DFT results

CuMgVO4 (Cmcm), (010) surface, sites: 1
functional: RPA, on RPBE's structures
adsorption energy of CO in the RPA: -0.29 eV